Computed values

When HgMg3O4 (Pmn21) is calculated with r2SCAN meta-GGA, the computed band gap of the nonpolar reference structure is 0.57 eV.